We ran HSE06 on H-lanthanum orthoborate [No. 11] and found that its calculated lowest direct bandgap is 6.55 eV and its bandgap calculated with spin–orbit coupling (SOC) is 6.27 eV.
When triclinic LuMoO4 [No. 2] is calculated with HSE06, the calculated lowest direct bandgap is 2.02 eV.